DFT results

LiH3N3C3O3Cl (#160) by HSE06 -> unit cell volume (hexagonal axes) 509.5 Å³, number of atoms in the cell 42
Cd3CaO4 (#221) by PET-MAD-S 1.6 (machine-learned potential) -> unit cell volume 105.4 Å³, number of atoms in the cell 8
AsPO5 (P212121) by r2SCAN -> unit cell volume (28 atoms) 315.3 Å³
Sc6Mg2O (#225) by PET-OMat-S (machine-learned potential) -> unit cell volume (Z = 4) 757.2 Å³
In2AuAg (#164) by PET-OMat-S (machine-learned potential) -> unit cell volume 95.24 Å³, number of formula units Z 1
TlCsTe (#156) by r2SCAN+SOC -> unit cell volume (Z = 1) 137.5 Å³, volume per atom 45.85 Å³
NiCaGe2 (#63) by r2SCAN -> unit cell volume (16 atoms) 291.2 Å³
Ga4PAs3 (#8) by r2SCAN -> unit cell volume 353.4 Å³, number of formula units Z 2
PdLi2Au4 (#71) by r2SCAN -> unit cell volume (14 atoms) 223.4 Å³
HfMnIr2 (Fm-3m) by r2SCAN+rVV10 -> unit cell volume 251.2 Å³, number of formula units Z 4
La10Si8O3 (#191) by r2SCAN -> unit cell volume 488.7 Å³, number of formula units Z 1, volume per atom 23.27 Å³
LuKFr2I6 (#225) by PBEsol -> unit cell volume 1915 Å³, number of atoms in the cell 40
VCr2S4 (#55) by r2SCAN -> unit cell volume 236.5 Å³, number of formula units Z 2
Pt10NbTa (#12) by HSE06 -> unit cell volume (24 atoms) 369.9 Å³
Ga3PtLa (#107) by r2SCAN -> unit cell volume (10 atoms) 200.6 Å³
Ga2InSc3N6 (#12) by PBEsol -> unit cell volume 259.6 Å³, number of formula units Z 2
HfTi2In (P4/mmm) by TM -> unit cell volume 75.36 Å³, number of formula units Z 1
Ir2V3Ti3 (#155) by r2SCAN -> unit cell volume (hexagonal axes) 346.4 Å³, number of atoms in the cell 24
Y6C2O2N (C2/m) by r2SCAN -> unit cell volume 368.1 Å³, number of formula units Z 2
NbTaHf (#107) by AM05 -> unit cell volume 113.0 Å³, number of formula units Z 2
WHfYbO6 (#99) by PET-OMat-S (machine-learned potential) -> unit cell volume (Z = 1) 126.3 Å³, volume per atom 14.03 Å³
NbTi3Si8 (#8) by PET-MAD-S 1.6 (machine-learned potential) -> unit cell volume (24 atoms) 342.5 Å³
CoMgO2 (#156) by rigid-ion Morse (force field) (remark: not the ground state) -> unit cell volume 48.09 Å³, number of formula units Z 1
Ir4LiCsSi4 (#123) by PBE -> unit cell volume (10 atoms) 203.2 Å³, volume per atom 20.32 Å³